Simulation summary

| Formula | Case | Method | Remark | E_surf [J/m2] |
|---|---|---|---|---|
| vacancy-ordered double perovskite rubidium hexachlorotellurate | (111) facet, 12.2 Å film | DFT (LDA) | doubtful: it includes the strain energy of another functional's geometry | 0.1 |